Computed values

Task: estimate the r2SCAN+rVV10 result for FrCdAuS₂ (Cmme, orthorhombic).
Answer: S quadrupolar coupling constant CQ (absolute value) 7.28 MHz and highest nuclear quadrupole resonance frequency of sulfur 3.76 MHz

Q: What does r2SCAN+rVV10 give for Cs₂LiCuCl₆ (I4/mmm, tetragonal)?
A: The Li quadrupolar coupling constant CQ (absolute value) is 0.317 MHz, the highest nuclear quadrupole resonance frequency of lithium is 0.158 MHz, the electric field gradient Vzz at Cu is -16.2 ×10²¹ V/m², the EFG asymmetry parameter η at the Cu site is 0.00, the Cu quadrupolar coupling constant CQ (absolute value) is 86.4 MHz and the highest nuclear quadrupole resonance frequency of copper is 43.2 MHz.

Task: estimate the r2SCAN result for CoNi₂Pt (I4/mmm, tetragonal).
Answer: Ni quadrupolar coupling constant CQ (absolute value) 9.50 MHz and highest nuclear quadrupole resonance frequency of nickel 4.75 MHz

Q: What does r2SCAN+rVV10 give for In(SH)Se (Cmc2₁, orthorhombic)?
A: The S quadrupolar coupling constant CQ (absolute value) is 17.0 MHz and the highest nuclear quadrupole resonance frequency of sulfur is 9.00 MHz.